{"formula": "La2HfO5", "sg": "C2/c, No. 15", "xc": "DFT-PBEsol", "unit cell volume [Å³]": 476.9, "number of atoms in the cell": 32}
{"formula": "Cd2TeSe", "sg": "P-4m2, No. 115", "xc": "bond-order (force field)", "unit cell volume [Å³]": 122.5, "number of atoms in the cell": 4}
{"formula": "W3Sn", "sg": "Pm-3n, No. 223", "xc": "DFT-PBEsol", "volume of the unit cell [Å³]": 131.9, "number of formula units Z": 2, "volume per atom [Å³]": 16.48}
{"formula": "TaSbSe5", "sg": "I4mm, No. 107", "xc": "DFT-PBE", "volume of the conventional unit cell [Å³]": 657.7, "number of atoms in the cell": 14}
{"formula": "SrCa3Pt", "sg": "Cmmm, No. 65", "xc": "DFT-r2SCAN", "unit-cell volume (Z = 4) [Å³]": 706.6}
{"formula": "Na2MgPuTe4", "sg": "P2/m, No. 10", "xc": "r2SCAN+rVV10", "unit cell volume [Å³]": 241.8, "number of atoms in the cell": 8}
{"formula": "Ca2Ru4Ge2AsP", "sg": "Amm2, No. 38", "xc": "DFT-PBEsol", "unit-cell volume [Å³]": 342.8, "number of formula units Z": 2}
{"formula": "PbBi2SnO6", "sg": "R3, No. 146", "xc": "MACE-MPA-0 (machine-learned potential)", "unit cell volume (hexagonal axes) [Å³]": 491.7, "number of formula units Z": 3}
{"formula": "LiGd2BeAl2", "sg": "C2/m, No. 12", "xc": "DFT-r2SCAN", "unit cell volume [Å³]": 235.3, "number of atoms in the cell": 12}
{"formula": "LaVI5O16", "sg": "P21/c, No. 14", "xc": "LAK", "cell volume [Å³]": 1468, "number of atoms in the cell": 92, "volume per atom [Å³]": 15.96}
{"formula": "CaAuP", "sg": "P63/mmc, No. 194", "xc": "DFT-PBEsol", "cell volume (Z = 2) [Å³]": 121.6}
{"formula": "WMoN2", "sg": "P63/mmc", "xc": "PET-OMat-S (machine-learned potential)", "volume of the conventional unit cell [Å³]": 81.36, "number of formula units Z": 2}